First-principles data

Q: What does DFT (PBEsol) give for SrInAlS<sub>4</sub> (space group P4/nbm, No. 125) (using the SrGaAlS<sub>4</sub> cell parameters)?
A: The reciprocal of the direction-averaged inverse hole effective mass is 1.037 mₑ.

Task: estimate the SG4 result for Sr<sub>2</sub>AlGaSn<sub>2</sub>H<sub>2</sub> (space group P3m1, No. 156).
Answer: reciprocal of the direction-averaged inverse hole effective mass 0.129 mₑ

Q: What does DFT (r2SCAN) give for Rb2K2Sr3CaBi4 (space group Fmm2) (remark: doubtful)?
A: The reciprocal of the direction-averaged inverse hole effective mass is 1.080 mₑ.

Task: estimate the MS0 result for In<sub>3</sub>GaSc<sub>2</sub>P<sub>6</sub> (space group C222, No. 21).
Answer: reciprocal of the direction-averaged inverse hole effective mass 0.585 mₑ